Calculated properties

[RPA+ on HSE06's orbitals] ordered Hf0.5Zr0.5O2, interstitial K (K_i) diffusion, ordered ferroelectric, q = +1 (remark: this method missed its lab check): activation energy for migration along [0 0 1] = 1.62 eV
[r2SCAN] HfSiO4 (space group I41/amd, No. 141), interstitial Ni (Ni_i) diffusion, zircon-type, q = 0: migration barrier E_m in the [0 0 1] direction = 0.17 eV, upper limit on E_mig for 3D diffusion = 2.38 eV
[r2SCAN] Si (space group Fd-3m, No. 227), migration of the O_Si–Vac_Si pair, diamond-cubic, q = -1, unpaired electrons: 1 (remark: The program warned of excitonic_instability at the lowest form or on the highest hop, so an electronic state may not be the lowest; In HSE06 the form with 3 unpaired electrons is 0.09 eV lower, and its own barrier is 2.28 eV): three-dimensional migration energy = 1.73 eV, highest transition-state energy among solute hops = 1.68 eV
[r2SCAN on a learned potential's paths] Fe2Al3Si (space group Fd-3m), Al migration by the interstitial mechanism, path: the easiest: migration energy = 1.60 eV
[HSE06] HfO2 (space group P21/c), Cu migration by the interstitial mechanism, monoclinic, charge +2, unpaired electrons: 1: three-dimensional migration energy = 3.15 eV
[r2SCAN] BAs, interstitial P (P_i) diffusion, zinc-blende, q = +1 (remark: this method missed its lab check): three-dimensional diffusion barrier = 1.42 eV
[r2SCAN] SiC (space group P63mc, No. 186), interstitial P (P_i) diffusion, 4H, q = +3: 2D migration barrier in the (0 0 1) plane = 1.57 eV, upper limit on E_mig for 3D diffusion = 2.17 eV
[HSE06] Y3Al5O12 (space group Ia-3d, No. 230), interstitial Ti (Ti_i) diffusion, garnet, q = +4 (remark: In r2SCAN a form with the displaced host atom further from the guest, or the host further rearranged, lies up to 0.2 eV below the lowest compact form): three-dimensional migration energy = 1.53 eV
[r2SCAN on a learned potential's paths] MgB4 (space group Pnma, No. 62), Mg vacancy hopping, path: the easiest: migration energy = 0.52 eV
[RPA+ on r2SCAN's orbitals] AlAs, interstitial Sn (Sn_i) diffusion, zinc-blende, q = +2: three-dimensional diffusion barrier = 1.00 eV
[RPA+ on r2SCAN's orbitals] ordered Si0.5Ge0.5, interstitial Al (Al_i) diffusion, ordered zinc-blende, q = +1 (remark: At the highest saddle the closed shell isn't the lowest electronic state; If the spin changes on the way, to 2 unpaired electrons, the barrier in r2SCAN could be as low as 1.22 eV; r2SCAN's gap at that k-point is only 0.15 eV in one structure, and the RPA is unsure at small gaps): three-dimensional diffusion barrier = 1.22 eV
[HSE06] AlN, migration of the Si_Al–Vac_Al pair, wurtzite, q = -2 (remark: this method missed its lab check): migration energy barrier E_m within the (0 0 1) plane = 3.36 eV
[r2SCAN] SiO2, H migration by the interstitial mechanism, α-quartz, charge -1 (remark: this method missed its lab check): activation energy for migration along [0 0 1] = 0.29 eV
[HSE06 on a learned potential's paths] B1 CaSe, Se vacancy hopping, ion charge: -2, path: the easiest: migration energy = 1.96 eV
[r2SCAN] WSe2 (space group P63/mmc, No. 194), interstitial B (B_i) diffusion, bulk 2H, q = -1: 2D migration barrier in the (0 0 1) plane = 1.49 eV, upper limit on E_mig for 3D diffusion = 2.82 eV
[HSE06 on a learned potential's paths] ordered Ga0.25Al0.75P (space group P-43m, No. 215), Al vacancy hopping, ion charge: 3, path: the easiest: migration energy = 1.81 eV
[RPA+ on HSE06's orbitals] BN, interstitial Br (Br_i) diffusion, zinc-blende, q = +1 (remark: this method missed its lab check): three-dimensional diffusion barrier = 5.63 eV
[HSE06] YOF (space group R-3m, No. 166), interstitial Hf (Hf_i) diffusion, rhombohedral, q = +2, unpaired electrons: 2 (remark: If the spin changes on the way, to 0 unpaired electrons, the barrier in r2SCAN could be as low as 3.91 eV): 2D migration barrier in the (0 0 1) plane = 4.03 eV
[r2SCAN+U on a learned potential's paths] PdCrO2 (space group R-3m), O migration by the interstitial mechanism, path: the easiest: migration energy = 1.06 eV
[HSE06 on a learned potential's paths] GaAlO3 (space group R32, No. 155), O vacancy hopping, ion charge: -2, path: the easiest: migration energy = 1.60 eV
[r2SCAN] Y2O3, interstitial Si (Si_i) diffusion, bixbyite, q = +4 (remark: this method missed its lab check): three-dimensional diffusion barrier = 2.96 eV
[r2SCAN] YF3 (space group Pnma), Ge migration by the interstitial mechanism, orthorhombic, charge 0: migration barrier E_m in the [0 1 0] direction = 0.42 eV, upper limit on E_mig for 3D diffusion = 1.01 eV
[r2SCAN] C (space group Fd-3m, No. 227), interstitial Ti (Ti_i) diffusion, diamond-cubic, q = 0: three-dimensional migration energy = 1.57 eV
[r2SCAN] GaSb (space group F-43m, No. 216), interstitial Ni (Ni_i) diffusion, zinc-blende, q = 0: three-dimensional migration energy = 0.46 eV